First-principles data

crystal, symmetry, case, functional, remark, result, experiment
WNbSSe3, #31, "isolated sheet, 1 layer", optB88-vdW, doubtful: it includes the strain energy of another functional's geometry, heat of formation -0.71 eV atom⁻¹, -
C22H26Br2N2O2, #2, -, r2SCAN+rVV10, -, mean C Bader volume 9.0 Å³; mean H Bader volume 6.3 Å³; mean O Bader volume 16.7 Å³; mean N Bader volume 14.4 Å³; mean Br Bader volume 37.8 Å³, -
VCu2Ba2F12, #2, -, r2SCAN+U, -, shear modulus of elasticity 22.8 GPa; Young's modulus of elasticity 60.2 GPa; lateral contraction ratio ν 0.32; D_calc 4.93 g/cc; B 53.7 GPa; universal anisotropic index 1.1, -
AcAgCdSb2, P3m1, (01-12) surface, r2SCAN+rVV10, -, E_surf 0.60 J m⁻², -
ZnAgBa, #194, -, DFT-r2SCAN, -, electron occupation of the 5p subshell per barium atom 6.0; centre of gravity of the occupied Ba 5p states with respect to the Fermi energy -14.09 eV; electron occupation of the 4d subshell per silver atom 9.9; centre of gravity of the occupied Ag 4d states with respect to the Fermi energy -5.05 eV; electron occupation of the 3d subshell per zinc atom 10; centre of gravity of the occupied Zn 3d states with respect to the Fermi energy -7.52 eV, -
Ni4La3As4, #71, -, DFT-r2SCAN, -, maximum ρλ over the transport axes 92.0 ×10⁻¹⁶ Ω m², -
InCu2Ca2, #15, -, DFT-r2SCAN, -, Im ε_inter at ħω = 0.5 eV 82; Im ε_inter at ħω = 0.75 eV 50; Im ε_inter at ħω = 1 eV 31; Im ε_inter at ħω = 1.25 eV 29; Im ε_inter at ħω = 1.5 eV 21; Im ε_inter at ħω = 2 eV 11, -
rhombohedral molybdenum disulfide (0001) deposited on cubic cadmium sulfide (111)A, -, -, r2SCAN+rVV10 with HSE06 band edges, -, band offset VBM(MoS2) − VBM(CdS) 0.07 eV; band offset CBM(MoS2) − CBM(CdS) -0.63 eV, -
zinc oxide (10−10) (wurtzite structure)/copper (111) interface, -, -, r2SCAN+rVV10 with HSE06 band edges, -, Schottky barrier Φ_n 0.30 eV, "Cu on ZnO: Schottky barrier for electrons 0.45 eV (300 K, vacuum cleaved, I-V)"
amorphous Fe73B14Sc13, -, -, DFT-r2SCAN, a learned potential made the glass; this method failed its lab check, κ_ph at 300 K 0.82 W/mK, -
rhombohedral AlBiO3, -, point defect Pb_Bi, r2SCAN with HSE06 band edges, further charges may be stable, luminescence band width at 300 K for capture of an electron by the defect with charge 0 0.58 eV, -
TaZrHfSi6, #3, "point defect V_Zr^0, 36-atom cell, from the pure elements", DFT-HSE06, doubtful: it includes the strain energy of another functional's geometry, energy of formation 4.86 eV, -
Bi on CdS(10-10), -, -, DFT-r2SCAN, -, interface energy 0.492 J m⁻², -
AgAsF7, #62, -, DFT-HSE06, -, theoretical E_g 2.93 eV, -
Ta3LuO9(10-1) surface, #11, "top layer 2 O, then Lu and O, from the bulk band edges", DFT-r2SCAN, -, surface electron affinity χ 2.55 eV, -
CaGaP, Pnma, -, DFT-r2SCAN, -, density of states at the Fermi level 0.050 per eV per atom, -